When Cs<sub>2</sub>RbMnO<sub>3</sub> in P2<sub>1</sub>2<sub>1</sub>2<sub>1</sub> is calculated with PBE+U, the magnetic moment is 0.00 μB per formula unit. We ran DFT (r2SCAN) on RuRhCoNi<sub>2</sub> in Cm (remark: another spin order may be lower) and found that its net magnetic moment is 5.22 μB per formula unit. We ran r²SCAN+rVV10 on Ga<sub>2</sub>RuO<sub>7</sub> in P1 and found that its net moment per formula unit is 0.25 μB. When MnFeSe2 in P-4m2 is calculated with r²SCAN+rVV10 (remark: other calculations of this phase find no net moment), the total spin moment is 4.06 μB/formula unit. When silver gallium telluride in I-42d is calculated with r²SCAN+rVV10, the net magnetic moment is 0.00 μB/formula unit. We ran DFT (r2SCAN) on spinel cadmium indate in Fd-3m and found that its magnetic moment per formula unit is 0.00 μB. When CrRu<sub>4</sub> in R-3m is calculated with DFT (r2SCAN), the total spin moment per formula unit is 0.00 μB. We ran DFT (r2SCAN) on BaMgSn<sub>3</sub> in I4mm and found that its net magnetic moment is 0.00 μB per formula unit. When double perovskite barium manganese tungstate in Fm-3m is calculated with DFT (r2SCAN) (remark: not the ground state), the magnetic moment is 5.0 μB per formula unit. When Li<sub>9</sub>Zn<sub>2</sub>P<sub>2</sub>F<sub>7</sub> in P4/nmm is calculated with DFT (r2SCAN), the net magnetic moment is 0.00 μB/formula unit. We ran DFT (r2SCAN) on ScMoO2 in P2/c and found that its magnetic moment per formula unit is 0.00 μB. When K<sub>2</sub>Co<sub>2</sub>ZrO<sub>6</sub> in C2/m is calculated with PBE+U, the total spin moment is 0.00 μB/formula unit.